Computed values

hybrid DFT (HSE06) run on BaHgGeS4 [Ama2] finished: calculated direct band gap = 2.99 eV, calculated band gap with SOC = 2.97 eV, calculated lowest direct energy gap with spin–orbit effects = 2.97 eV
hybrid DFT (HSE06) run on potassium lead rhodium oxide KPbRhO4 [Imma] finished: calculated direct band gap = 1.60 eV, calculated band gap with SOC = 1.57 eV, calculated lowest direct energy gap with spin–orbit effects = 1.57 eV
hybrid DFT (HSE06) run on Cr8O21 [P-1] finished: calculated direct band gap = 2.59 eV